compound	symmetry	system	theory	result
Ir2PdGa	P4/mmm	-	OFR2	mean atomic volume 14 A^3/atom
Si5C2N4	Cm	temperature: 300, grain: 20	Boltzmann equation in PET-MAD, on a structure that the potential relaxed and DFT didn't	average lattice thermal conductivity at 300 K from the Boltzmann transport equation with a machine-learned potential 201.66 W m⁻¹ K⁻¹; phonon thermal conductivity in the direction of highest conductivity at 300 K from Boltzmann transport calculations with an ML potential 212.07 W m⁻¹ K⁻¹; κL along the lowest-κ direction at 300 K (MLIP, BTE) 195.99 W m⁻¹ K⁻¹; lattice thermal conductivity anisotropy ratio κ_max/κ_min at 300 K (BTE, machine-learned potential) 1.08; average lattice thermal conductivity without isotope scattering at 300 K from the Boltzmann transport equation with a machine-learned interatomic potential 211.22 W m⁻¹ K⁻¹; MLIP-predicted mean relative line width of the phonon modes at 300 K from the Peierls-Boltzmann equation 0.15 %
C4H16I4N2O2Pb(100) slab	P21/c	OH termination above H, H and H	r²SCAN+rVV10	surface formation energy 0.2 J m-2
thallium purple bronze TlMo6O17(0001) slab	-	-	DFT (r2SCAN)	surface formation energy 0.2 J m-2
NaSn(HPO4)F	Pnma	-	r²SCAN+rVV10 shifted to the HSE06 gap	refractive index na at 589 nm 1.79; refractive index at 589 nm for light polarized along b 1.78; refractive index nc at 589 nm 1.71
F-43m CdSe(110) covered by P2/c InNbO4(110)	-	-	r²SCAN+rVV10	work of separation per unit area 0.517 J m-2; shortest distance across the interface 2.24 Å; interfacial dipole shift -0.186 eV
Fm-3m CaF2(111) with a P63/mmc SrAgP(0001) overlayer	-	-	r²SCAN+rVV10 with HSE06 band edges	valence band discontinuity ΔEv (positive if higher in the film) 8.70 eV; conduction band discontinuity ΔEc (positive if higher in the film) 0.15 eV
CaGe2VO6	C2/c	-	r²SCAN+U shifted to the HSE06 gap	calculated E_onset − Eg 0.34 eV; threshold energy for direct absorption of 10 per micrometer 5.43 eV; direct-transition absorption coefficient α(589 nm) 1.6 per μm; ideal PCE at 0.5 μm absorber thickness (direct transitions only) 20.7 %